Calculated properties

1. Cu3Al (P63/mmc): PET-OMAD-S (machine-learned potential) frequency of the lowest Γ-point optical mode (negative values denote imaginary frequencies) 110.5 cm⁻¹, direction-averaged CLTE at 300 K 19.77 10⁻⁶/K, α⊥c(300 K) 21.57 10⁻⁶/K, linear thermal expansion coefficient parallel to the c axis at 300 K 16.19 10⁻⁶/K, Grüneisen parameter at 300 K 2.428, constant-pressure heat capacity at 300 K 97.08 J/(mol K) [experimental value: Cu3Al (phase not stated): heat capacity 96.4 J/(mol K) (298 K)]
2. orthorhombic GaIn2MnTi4 (#47), double counting: fixed, bands: r2scan, kelvin: 600: r2SCAN+DMFT at 600 K with a fixed double counting relative DMFT spectral weight of the magnetic ions at the poorer gap edge (taken as 0 for no gap or a gap set by a wide band) 0.00 %, electronic heat capacity coefficient by DMFT 36.0 mJ/(mol K²)
3. LaCo2Ga3 (Cmcm): r2SCAN distance to the convex hull 32 meV atom⁻¹, cohesive energy of the solid 4.09 eV/atom, DOS at EF 0.31 per eV per atom, unrenormalized Sommerfeld coefficient γ0 4.44 mJ/(mol K²), density ρ 7.66 g cm⁻³
4. tetragonal Bi2Pd2Sr (#129): r2SCAN+rVV10 distance to the convex hull 6 meV atom⁻¹, cohesive energy of the solid 3.82 eV/atom, DOS at EF 0.45 per eV per atom, unrenormalized Sommerfeld coefficient γ0 5.30 mJ/(mol K²), density ρ 9.48 g cm⁻³, DFT+SOC formation energy -0.587 eV/atom